BaAg₅ [#191] / PET-OMat-S (machine-learned potential) / unit cell volume (6 atoms) 141.1 Å³
β-ThSi₂ / rev-vdW-DF2 / volume of the conventional unit cell (3 atoms) 61.11 Å³ / volume per atom 20.37 Å³
Sr₂Pd₃Ag [#194] / DFT-r2SCAN / unit cell volume 252.8 Å³ / number of atoms in the cell 12
SrCd3Al2 [P6/mmm] / DFT-PBEsol / unit cell volume 137.1 Å³ / number of formula units Z 1